compound; space group; theory; valence band complexity factor Nv*K* from HSE06; HSE06 hole effective mass along the lightest direction [m_0]; HSE06-calculated hole mass mh along the highest-mass direction [m_0]; minimum vertical separation between the two highest valence bands near the VBM (HSE06) [eV]; assured HSE06 complexity factor for holes; assured hole DOS mass mdh calculated with the HSE06 hybrid functional [m_0]
MgAg2GeO4; I-4, No. 82; hybrid DFT (HSE06); 4.2; 2.23; 49.47; 0.13; 4.0; 6.94